Simulation summary

At the r2SCAN+U level, F₄NiSn (P1̄) (temperature: 300 K) shows a lattice thermal conductivity within one 100 nm grain (a) of 1.4 W/(m K), a lattice thermal conductivity within one 100 nm grain (b) of 1.4 W/(m K) and a lattice thermal conductivity within one 100 nm grain (c) of 1.2 W/(m K).

At the r2SCAN level, BaPd₂S₄ (P2₁/m) (temperature: 600 K) shows a lattice thermal conductivity within one 100 nm grain (a) of 1.1 W/(m K), a lattice thermal conductivity within one 100 nm grain (b) of 1.6 W/(m K) and a lattice thermal conductivity within one 100 nm grain (c) of 0.82 W/(m K).

According to r2SCAN+U, EuFeTeO6 (P-31c) (at 300 K) has a lattice thermal conductivity within one 100 nm grain (a) of 4.4 W/(m K), a lattice thermal conductivity within one 100 nm grain (b) of 4.4 W/(m K) and a lattice thermal conductivity within one 100 nm grain (c) of 4.1 W/(m K).

According to r2SCAN, Ca₂N₃P (Cmce) (temperature: 300 K) has a lattice thermal conductivity within one 100 nm grain (a) of 6.7 W/(m K), a lattice thermal conductivity within one 100 nm grain (b) of 4.2 W/(m K) and a lattice thermal conductivity within one 100 nm grain (c) of 4.9 W/(m K).

At the r2SCAN level, Mg2SeS (P3m1) (at 300 K) shows a lattice thermal conductivity within one 100 nm grain (a) of 12 W/(m K), a lattice thermal conductivity within one 100 nm grain (b) of 12 W/(m K) and a lattice thermal conductivity within one 100 nm grain (c) of 7.3 W/(m K).

At the r2SCAN level, HfO₅Y₂ (Pnma) (temperature: 600 K) shows a lattice thermal conductivity within one 100 nm grain (a) of 1.8 W/(m K), a lattice thermal conductivity within one 100 nm grain (b) of 3.8 W/(m K) and a lattice thermal conductivity within one 100 nm grain (c) of 1.9 W/(m K).

According to r2SCAN+rVV10, AlCu₂GaTe₄ (I4̄) (temperature: 300 K) has a lattice thermal conductivity within one 100 nm grain (a) of 4.9 W/(m K), a lattice thermal conductivity within one 100 nm grain (b) of 4.9 W/(m K) and a lattice thermal conductivity within one 100 nm grain (c) of 4.2 W/(m K).

At the r2SCAN+rVV10 level, CaCl2-type CaBr2 (Pnnm) (at 300 K) shows a lattice thermal conductivity within one 100 nm grain (a) of 1.2 W/(m K), a lattice thermal conductivity within one 100 nm grain (b) of 1.4 W/(m K) and a lattice thermal conductivity within one 100 nm grain (c) of 1.4 W/(m K).

According to r2SCAN, Ca₃CuIrO₆ (C2/c) (temperature: 600 K) has a lattice thermal conductivity within one 100 nm grain (a) of 1.9 W/(m K), a lattice thermal conductivity within one 100 nm grain (b) of 1.2 W/(m K) and a lattice thermal conductivity within one 100 nm grain (c) of 1.9 W/(m K).

At the r2SCAN level, MgMoO4 (Cmcm) (at 300 K) shows a lattice thermal conductivity within one 100 nm grain (a) of 6.9 W/(m K), a lattice thermal conductivity within one 100 nm grain (b) of 5.1 W/(m K) and a lattice thermal conductivity within one 100 nm grain (c) of 5.1 W/(m K).

According to r2SCAN+U, BaFeO₈Se₂ (P1̄) (temperature: 600 K) has a lattice thermal conductivity within one 100 nm grain (a) of 1.3 W/(m K), a lattice thermal conductivity within one 100 nm grain (b) of 1.3 W/(m K) and a lattice thermal conductivity within one 100 nm grain (c) of 0.93 W/(m K).

According to r2SCAN+rVV10, MoTeS (R3m) (at 300 K) has a lattice thermal conductivity within one 100 nm grain (a) of 20 W/(m K), a lattice thermal conductivity within one 100 nm grain (b) of 20 W/(m K) and a lattice thermal conductivity within one 100 nm grain (c) of 1.1 W/(m K).

At the r2SCAN level, O₅Ru₂ (C2/m) (temperature: 300 K) shows a lattice thermal conductivity within one 100 nm grain (a) of 11 W/(m K), a lattice thermal conductivity within one 100 nm grain (b) of 20 W/(m K) and a lattice thermal conductivity within one 100 nm grain (c) of 17 W/(m K).

According to r2SCAN+rVV10, CrCu₂Se₄ (I4̄2m) (temperature: 600 K) has a lattice thermal conductivity within one 100 nm grain (a) of 2.2 W/(m K), a lattice thermal conductivity within one 100 nm grain (b) of 2.2 W/(m K) and a lattice thermal conductivity within one 100 nm grain (c) of 0.45 W/(m K).

According to r2SCAN+U, CoO₆Pt₂ (P3̄1m) (temperature: 300 K) (remark: metallic, and in good metals electrons carry most of the heat; the lattice part leaves out scattering by electrons, so may be too high) has a lattice thermal conductivity within one 100 nm grain (a) of 16 W/(m K), a lattice thermal conductivity within one 100 nm grain (b) of 16 W/(m K) and a lattice thermal conductivity within one 100 nm grain (c) of 5.6 W/(m K).

According to r2SCAN, BaGeTeO6 (P312) (at 300 K) has a lattice thermal conductivity within one 100 nm grain (a) of 7.3 W/(m K), a lattice thermal conductivity within one 100 nm grain (b) of 7.3 W/(m K) and a lattice thermal conductivity within one 100 nm grain (c) of 2.9 W/(m K).

According to r2SCAN, O₄SeZn (Cmcm) (temperature: 300 K) has a lattice thermal conductivity within one 100 nm grain (a) of 3.4 W/(m K), a lattice thermal conductivity within one 100 nm grain (b) of 2.2 W/(m K) and a lattice thermal conductivity within one 100 nm grain (c) of 2.3 W/(m K).

At the r2SCAN level, LiMgO₄V (Cmcm) (temperature: 300 K) shows a lattice thermal conductivity within one 100 nm grain (a) of 6.2 W/(m K), a lattice thermal conductivity within one 100 nm grain (b) of 5.7 W/(m K) and a lattice thermal conductivity within one 100 nm grain (c) of 6.7 W/(m K).

At the r2SCAN level, GaO₄V (Cmcm) (temperature: 300 K) shows a lattice thermal conductivity within one 100 nm grain (a) of 8.7 W/(m K), a lattice thermal conductivity within one 100 nm grain (b) of 6.7 W/(m K) and a lattice thermal conductivity within one 100 nm grain (c) of 7.2 W/(m K).

At the r2SCAN level, I₆O₁₈Rb₂Ti (R3̄) (temperature: 300 K) shows a lattice thermal conductivity within one 100 nm grain (a) of 1.0 W/(m K), a lattice thermal conductivity within one 100 nm grain (b) of 1.0 W/(m K) and a lattice thermal conductivity within one 100 nm grain (c) of 1.1 W/(m K).

At the r2SCAN+rVV10 level, As₄Ca₃Sr₂ (P2₁/c) (temperature: 600 K) shows a lattice thermal conductivity within one 100 nm grain (a) of 0.73 W/(m K), a lattice thermal conductivity within one 100 nm grain (b) of 0.77 W/(m K) and a lattice thermal conductivity within one 100 nm grain (c) of 0.80 W/(m K).

At the r2SCAN+rVV10 level, Cl₉Cs₃In₂ (R3̄c) (temperature: 300 K) shows a lattice thermal conductivity within one 100 nm grain (a) of 0.46 W/(m K), a lattice thermal conductivity within one 100 nm grain (b) of 0.46 W/(m K) and a lattice thermal conductivity within one 100 nm grain (c) of 0.43 W/(m K).

At the r2SCAN+U level, LaO₈P₂Ti (C2) (temperature: 300 K) shows a lattice thermal conductivity within one 100 nm grain (a) of 2.0 W/(m K), a lattice thermal conductivity within one 100 nm grain (b) of 2.9 W/(m K) and a lattice thermal conductivity within one 100 nm grain (c) of 2.0 W/(m K).

According to r2SCAN+U, V3OF5 (C2/m) (at 300 K) has a lattice thermal conductivity within one 100 nm grain (a) of 7.9 W/(m K), a lattice thermal conductivity within one 100 nm grain (b) of 6.1 W/(m K) and a lattice thermal conductivity within one 100 nm grain (c) of 6.4 W/(m K).